Calculated properties

| formula | symmetry | case | theory | result |
|---|---|---|---|---|
| Ba5Ga5Sb | P-6m2 | 121Sb Mössbauer spectrum | r²SCAN | δIS (Sb, rel. to InSb) 0.91 mm/s; Sb quadrupole coupling constant 0.66 mm/s; zz component of the Sb electric-field-gradient tensor in its principal axis system -1.50 ×10²¹ V/m²; Sb quadrupolar asymmetry parameter ηQ 0.00 |
| RhSbTe | P2₁3 | antimony-121 Mössbauer spectra | r²SCAN | δIS (Sb, rel. to InSb) -0.55 mm/s; Sb quadrupole coupling constant -13.19 mm/s; zz component of the Sb electric-field-gradient tensor in its principal axis system 30.1 ×10²¹ V/m²; Sb quadrupolar asymmetry parameter ηQ 0.00 |
| In₂LaSb | P4/mmm | antimony-121 Mössbauer spectra | r2SCAN+rVV10 | δIS (Sb, rel. to InSb) -0.92 mm/s; Sb quadrupole coupling constant -9.99 mm/s; zz component of the Sb electric-field-gradient tensor in its principal axis system 22.8 ×10²¹ V/m²; Sb quadrupolar asymmetry parameter ηQ 0.00 |
| half-Heusler RhHfSb | - | antimony-121 Mössbauer spectra | r²SCAN | δIS (Sb, rel. to InSb) 2.73 mm/s; Sb quadrupole coupling constant 0.00 mm/s |
| SnK₈Sb₄ | Fd3̄m | antimony-121 Mössbauer spectra | r2SCAN+rVV10 | δIS (Sb, rel. to InSb) 0.63 mm/s; Sb quadrupole coupling constant -16.85 mm/s; zz component of the Sb electric-field-gradient tensor in its principal axis system 38.4 ×10²¹ V/m²; Sb quadrupolar asymmetry parameter ηQ 0.00 |
| Sc₄SbPTe₂ | P2/m | antimony-121 Mössbauer spectra | r²SCAN | δIS (Sb, rel. to InSb) 1.52 mm/s; Sb quadrupole coupling constant 0.15 mm/s; zz component of the Sb electric-field-gradient tensor in its principal axis system -0.34 ×10²¹ V/m²; Sb quadrupolar asymmetry parameter ηQ 0.52 |
| Zr₁₀GeSb₆ | P3̄1m | antimony-121 Mössbauer spectra | r²SCAN | δIS (Sb, rel. to InSb) 1.99 mm/s; Sb quadrupole coupling constant -3.66 mm/s; zz component of the Sb electric-field-gradient tensor in its principal axis system 8.35 ×10²¹ V/m²; Sb quadrupolar asymmetry parameter ηQ 0.80 |
| RbEuSb | P4/nmm | 121Sb Mössbauer spectrum | r2SCAN+rVV10 | δIS (Sb, rel. to InSb) 1.21 mm/s; Sb quadrupole coupling constant -2.29 mm/s; zz component of the Sb electric-field-gradient tensor in its principal axis system 5.23 ×10²¹ V/m²; Sb quadrupolar asymmetry parameter ηQ 0.00 |